Within DFT (r2SCAN), ThLa3O6I (Cmcm) is found to have a density of 6.24 g/cm3 and a cohesive energy of the solid of 6.89 eV/atom.
barium yttrium tantalate (I4/m) (evaluated at temperature T = 300 K) was studied in DFT (r2SCAN), where its κ_L along a equals 2.0 W/m·K, its b-direction phonon thermal conductivity k_ph equals 2.0 W/m·K and its lattice thermal conductivity along [001] equals 2.1 W/m·K.
C2/m Al2O3(100) on F-43m GaAs(100) was studied in r²SCAN+rVV10, where its work of separation equals 0.468 J/m², its shortest film–substrate distance equals 2.18 Å and its interface dipole Δ equals -0.877 eV.
Ba_Cs in ScLiCs2Cl6 (R-3m) (crystallographic site 6c, frac. coords. [0, 0, 0.13]) was studied in r²SCAN+rVV10 with HSE06 band edges (remark: further charges may be stable), where its number of unpaired spins in charge state +1 equals 0.00 and its number of unpaired spins in charge state 0 equals 1.
Sr2CN2F2 (P-3m1) was studied in DFT (r2SCAN), where its E_f equals -2.39 eV/atom.
Within WC, lead metastannate (Fd-3m) (under an applied pressure of 6 GPa) is found to have an average DOS within approximately ±0.4 eV of the Fermi level of 0.578 states/eV per atom.
Within DFT (r2SCAN), PdLa4N (C2/c) is found to have a g(E_F) of 1.01 per eV per atom.
Sn2ZnZr6 (P-62m) was studied in DFT (r2SCAN), where its ε_1 at 633 nm equals -1.8 and its imaginary part of the relative permittivity at 633 nm equals 19.